DFT results

With r²SCAN with spin-orbit coupling in second variation, we obtain for Mn2CoGa3 (space group P4/mmm) an orbital contribution μL to the moment of the most magnetic atom in r²SCAN of 0.006 μ_B.